DFT results

| crystal | space group | theory | remark | result |
|---|---|---|---|---|
| RbSrBi | Pnma | r²SCAN, quasi-harmonic to first order, at constant pressure, with the electrons' part, if any | - | CP (r²SCAN, T = 300 K) 75.6 J/(mol K) |
| amorphous Fe72Co15B13 | - | r2SCAN meta-GGA | a learned potential made the glass | phonon entropy at room temperature 3.19 k_B per atom; ZPE 44.7 meV atom⁻¹ |
| D022 Ni3V | - | PBEsol+DMFT | - | Sommerfeld parameter γ 7.616 mJ/(mol K²) |
| Zn3Ba2 | R-3m | r2SCAN meta-GGA | - | ΔE_hull 99 meV atom⁻¹; cohesive energy of the solid 1.81 eV/atom; N(EF) 0.85 per eV per atom; γ_band 10.05 mJ/(mol K²); crystal density 4.67 g/cm^3 |